Computed values

When NiInSn (F-43m, #216) is calculated with DFT (r2SCAN), the DOS at the Fermi level (SOC included) is 0.34 per eV per atom.
When NaGa₂I₃ (I4/mmm, #139) is calculated with r²SCAN+rVV10, the density of states effective mass for electrons is 1.0 m0, the Nc at room temperature is 2.5e+19 cm^-3, the CB1–CB2 separation is 0.17 eV, the hole effective mass is 0.36 m0, the effective hole mass for density of states calculations is 1.4 m0 and the effective density of states at the valence band edge at room temperature is 4e+19 cm^-3.